Calculated properties

α-germanium monosulfide, aluminum at the germanium position (Al<sub>Ge</sub>) by r2SCAN+rVV10 with HSE06 band edges -> emission width at 300 K (hole capture at charge -1) 0.35 eV
Si<sub>3</sub>GeS<sub>4</sub>Se<sub>4</sub> in P1 by N12 -> mean electron mass 1.17 electron masses
In2Al3P2Sb3 in R3m, at 0.5 GPa by HSE06 hybrid DFT -> calculated smallest direct gap 0.491 eV
Sc<sub>2</sub>ZnSiO<sub>6</sub> in R3 by LDA+U -> shear modulus (Hill average) 75.69 GPa, Young's modulus (Hill average) 198.9 GPa, elastic constant C11 352.2 GPa, elastic constant C12 188.0 GPa, elastic constant C13 96.78 GPa